We ran r2SCAN on TaNi2B4 (space group Immm) and found that its energy above hull (E_hull) is 39 meV per atom, its cohesive energy is 6.45 eV per atom, its total DOS at the Fermi energy is 0.38 per eV per atom, its bare linear specific-heat coefficient γb is 6.23 mJ/(mol K²), its density is 9.45 g cm⁻³ and its formation energy with SOC is -0.444 eV per atom.
When orthorhombic Au2Al (space group No. 62) is calculated with r2SCAN, the energy above hull (E_hull) is 54 meV per atom, the cohesive energy is 3.75 eV per atom, the total DOS at the Fermi energy is 0.21 per eV per atom, the bare linear specific-heat coefficient γb is 1.47 mJ/(mol K²), the density is 14.01 g cm⁻³ and the formation energy with SOC is -0.284 eV per atom. Experiment gives Au2Al (phase not stated) a formation enthalpy of -25 kcal/mol (298 K).